First-principles data

- AgSb2F12 in P-1: r2SCAN+rVV10 field gradient Vzz (Ag) -24.8 ×10²¹ V/m², field gradient's asymmetry (Ag) 0.12, field gradient Vzz (Sb) 5.68 ×10²¹ V/m², field gradient's asymmetry (Sb) 0.74, quadrupole coupling size (Sb) 74.5 MHz, highest NQR line (Sb) 20.6 MHz